Computed values

1. rock-salt zirconium carbide, (100)-oriented surface, terminated by ZrC over ZrC: r²SCAN scalar surface stress ½ Tr f (positive if tensile) 2.9 N/m
2. PtY₆Se₅ (C2/m), (131)-oriented surface, terminated by PtY6Se5 over PtY6Se5: r²SCAN scalar surface stress ½ Tr f (positive if tensile) 1.6 N/m
3. Au₂PtIrBa₈ (P2/m), (001)-oriented surface, terminated by a half-occupied layer of Au over 2 Ba: r²SCAN scalar surface stress ½ Tr f (positive if tensile) -0.1 N/m
4. Co4Si (I4/m), (110) surface, ending in half a plane of Si over Co: r²SCAN scalar surface stress ½ Tr f (positive if tensile) 3.0 N/m